Calculated properties

Calculations on tetragonal PdB2O4 in I-42d with r2SCAN yield a max. phonon frequency of 1187 cm⁻¹, a maximum longitudinal phonon frequency at the Gamma point of 1181 cm⁻¹, an average phonon frequency ⟨ω⟩ of 624 cm⁻¹, a TD derived from the average phonon frequency of 1198 K, a largest gap in the vibrational density of states (VDOS) of 0 cm⁻¹ and a zero-point vibrational energy (ZPVE) of 116.1 meV atom⁻¹.